SrCd2As2 (space group P-3m1) by r2SCAN+rVV10 → rigidity modulus 33 GPa, Young's modulus 82 GPa
Y3Ru2Zn9 (space group Immm) by DFT (r2SCAN) → rigidity modulus 38.6 GPa, Young's modulus 102 GPa, negative ratio of transverse to axial strain 0.32, mass density 7.24 g/cm^3, incompressibility K 92.7 GPa, A_U 1.1